First-principles data

Formula	Symmetry	Method	Remark	Result
Cu2CdSnSe2S2	C2, No. 5	r²SCAN+rVV10	-	unit-cell volume 359.7 Å³; number of formula units Z 2; volume per atom 22.48 Å³
MgCoGa	I4mm, No. 107	HSE06	doubtful	cell volume V (6 atoms) 93.06 Å³
BaMgSnAs2	Cmc21, No. 36	PBEsol	-	unit cell volume 548.2 Å³; number of formula units Z 4
InTiZnGa	Pmmm, No. 47	AM05	-	conventional cell volume 65.48 Å³; number of formula units Z 1